DFT results

[DFT-r2SCAN] intermetallic Y₂Ag₃Ga (space group #25): yttrium 4d density of states at the Fermi energy per eV per yttrium atom = 0.79, silver 4d density of states at the Fermi energy per eV per silver atom = 0.043, gallium 4s density of states at the Fermi energy per eV per gallium atom = 0.037, gallium 4p density of states at the Fermi energy per eV per gallium atom = 0.48
[DFT-r2SCAN] rubidium cadmium bismuth iodide RbCdBiI₆ (space group #149): lowest zone-center optical phonon frequency (negative if imaginary) = 21.32 cm-1, mean high-frequency relative permittivity = 4.047, orientationally averaged refractive index in the long-wavelength limit = 2.012, double refraction (n_e − n_o) = -0.261